Calculated properties

According to PET-OMat-S (machine-learned potential), Co2PtPdSi2 (P-4m2, no. 115) has a unit cell volume of 83.68 Å³ and a number of formula units Z of 1.